Computed values

- GaAuPAs in R3m: DFT (PBE) volume of the conventional unit cell (hexagonal axes, Z = 3) 270.7 Å³, volume per atom 22.56 Å³
- CuAgCo6Ta4 in Cm: PET-OMat-S (machine-learned potential) volume of the unit cell 322.9 Å³, number of formula units Z 2, volume per atom 13.46 Å³
- InPbRbP2 in P-4m2: PET-MAD-S 1.6 (machine-learned potential) cell volume V (5 atoms) 183.0 Å³
- ZrF4 in P21/c: r2SCAN meta-GGA volume of the conventional unit cell (20 atoms) 240.2 Å³
- ZrGeO4 in Cmmm: r2SCAN+D3(BJ) cell volume V 132.5 Å³, number of atoms in the cell 12
- LaGaSn in P3m1: r2SCAN meta-GGA volume of the conventional unit cell (3 atoms) 81.36 Å³
- Fe4C3O in R-3m: HSE06 hybrid DFT (remark: doubtful: the cell isn't fully relaxed) unit cell volume (hexagonal axes, 24 atoms) 220.9 Å³, volume per atom 9.205 Å³
- Cu4Sr3As4 in Immm: r2SCAN meta-GGA cell volume V 434.9 Å³, number of formula units Z 2
- Ge2Bi2Se5 in Cm: PET-MAD-S 1.6 (machine-learned potential) unit cell volume 505.6 Å³, number of atoms in the cell 18
- AlZnTi4O2 in P-6m2: r2SCAN meta-GGA unit cell volume 102.6 Å³, number of atoms in the cell 8
- LaNa3H2O2 in I4/mmm: HSE06 hybrid DFT conventional cell volume (Z = 2) 233.8 Å³
- Al4Pd2Mn in R-3m: r2SCAN meta-GGA unit cell volume (hexagonal axes) 322.6 Å³, number of atoms in the cell 21
- FeMn5 in Cm: MEAM (force field) unit-cell volume (12 atoms) 147.9 Å³, volume per atom 12.32 Å³
- SnZrBa2O6 in Fm-3m: CHGNet 0.3.0 (machine-learned potential) volume of the unit cell 601.3 Å³, number of atoms in the cell 40
- TiCs2O2F2 in Imm2: r2SCAN+rVV10 volume of the conventional unit cell 259.1 Å³, number of formula units Z 2
- Al2PtIrMg4 in P-6m2: DFT (PBEsol) unit cell volume (8 atoms) 139.7 Å³
- Al2Ag2S3Te in C2: HSE06 hybrid DFT cell volume 375.6 Å³, number of atoms in the cell 16
- Nb2CN in P4/mmm: DFT (PBEsol) cell volume V (Z = 1) 42.97 Å³, volume per atom 10.74 Å³
- PdCaF4 in I4/mcm: CHGNet 0.3.0 (machine-learned potential) conventional cell volume (24 atoms) 337.8 Å³, volume per atom 14.08 Å³
- AgAu2Y3Cd2Mg in Amm2: r2SCAN meta-GGA unit cell volume (Z = 2) 407.6 Å³
- Y2C in P-3m1: DFT (PBEsol) unit cell volume (Z = 1) 67.37 Å³
- SnIn3 in Pmmn: DFT (PBE) volume of the unit cell 224.8 Å³, number of atoms in the cell 8
- In2Al2N3As in Cm: PET-MAD-S 1.6 (machine-learned potential) cell volume V 248.3 Å³, number of atoms in the cell 16
- Zn2AuMg in P4/mmm: DFT (PBEsol) conventional cell volume (4 atoms) 62.84 Å³